Computed values

At the r²SCAN+rVV10 level, Nb3BeC (Cmcm) shows an interfacial adhesion work with GaN(10−10) computed using r2SCAN+rVV10 of 3.51 J/m2 and an adhesion-to-cohesion ratio for contact with GaN(10−10) at the r²SCAN-rVV10 level of 0.56.